First-principles data

Calculations on Rb3Mn2SnCl9 (P-3m1) with r²SCAN+U+rVV10 yield an average atomic basin volume of rubidium from Bader analysis of 29.8 Å^3, an average atomic basin volume of manganese from Bader analysis of 11.0 Å^3, an average atomic basin volume of tin from Bader analysis of 20.2 Å^3 and an average atomic basin volume of chlorine from Bader analysis of 31.9 Å^3.